{"formula": "Be", "sg": "P63/mmc, no. 194", "xc": "GGA-PBEsol", "phonon resistivity ρ_ph parallel to c at room temperature [μΩ·cm]": 4.203, "e-ph coupling constant": 0.170, "electron mean free path λ (300 K) [nm]": 60.89, "experiment": "resistivity 4.31 μΩ cm (single crystal, along c, 293 K, 99.99 wt% pure), electron–phonon coupling constant 0.24 (crystalline state)"}